Computed values

r2SCAN+DMFT at 600 K, paramagnetic predicts that Cu3O4 in P2_1/c (double counting: following, bands: r2scan, kelvin: 600) has a maximum root-mean-square z component of the instantaneous local moment in DMFT of 0.90 μB.
PBEsol+DMFT at 600 K, paramagnetic gives CaMo2O4 in Fd-3m a maximum root-mean-square z component of the instantaneous local moment in DMFT of 2.89 μB, a largest long-lived local moment of the paramagnet along a single axis from dynamical mean-field theory of 2.71 μB and a paramagnetic DFT+DMFT gap of 1.48 eV.